DFT results

Within r2SCAN, the (101) facet of ZrTiC [C2/m] is found to have an E_vac − E_F of 3.7 eV.

Ce5AcN6 [C2/m] was studied in r2SCAN, where its density of states at the Fermi level equals 0.90 per eV per atom.

TiRuO4 [Cmmm] was studied in r2SCAN, where its R(450 nm) equals 29 %, its R(550 nm) equals 21 %, its R(633 nm) equals 32 % and its R(650 nm) equals 36 %.

CuRh3O6 [Cmmm] was studied in r²SCAN+U, where its plasma energy equals 2.14 eV, its root mean square (RMS) electron velocity on the Fermi surface equals 2.10 ×10⁵ m/s, its ρ·λ equals 29.2 ×10⁻¹⁶ Ω m², its ω_p,min equals 0.78 eV, its maximum plasma frequency equals 3.44 eV and its resistivity × MFP along the best axis equals 13.1 ×10⁻¹⁶ Ω m².

LaMgCuP2 [P3m1] was studied in r2SCAN, where its single-crystal elastic constant C11 equals 149 GPa, its single-crystal elastic constant C12 equals 43.1 GPa, its single-crystal elastic constant C13 equals 51.6 GPa, its single-crystal elastic constant C33 equals 133 GPa, its single-crystal elastic constant C44 equals 42.9 GPa and its single-crystal elastic constant C14 equals 5.1 GPa.

Within r2SCAN, SrAu2Ge [Cmcm] is found to have a calculated density of 10.5 g/cc.

Within PET-MAD, anharmonic (SCPH), at 300 K, on a structure that the potential relaxed and DFT didn't, TaTc2O9 [P-3m1] (temperature: 300) is found to have an equilibrium volume at 300 K (SCPH, MLIP) of 13.70 Å3/atom.

Mg4VO5 [R-3m] (temperature: 300, mass of: Mg, mass: 40.1) was studied in Boltzmann equation in r²SCAN+U, with Mg's mass set to 40.1 (remark: without scattering by spins), where its Tr(κ_ph)/3 at T = 300 K from the phonon Boltzmann equation at the r2SCAN+U level, with one atomic species assigned a different mass equals 22.85 W/m-K, its lattice thermal conductivity along the most conductive direction at 300 K from the Boltzmann transport equation (r2SCAN+U, atomic mass of one element changed) equals 23.61 W/m-K, its minimum over directions of the lattice thermal conductivity κ_l at 300 K from r2SCAN+U Boltzmann transport with mass substitution on one element equals 21.34 W/m-K, its ratio of highest to lowest directional lattice thermal conductivity at 300 K from the Boltzmann transport equation with r2SCAN+U and a modified atomic mass for one element equals 1.11, its mean lattice thermal conductivity κ_l at 300 K with all elements monoisotopic and one assigned a different mass (Boltzmann transport, r2SCAN with a Hubbard U) equals 23.99 W/m-K and its a-axis phonon thermal conductivity κ_ph at T = 300 K (Boltzmann transport, r2SCAN with Hubbard U, one element's mass artificially changed) equals 23.61 W/m-K.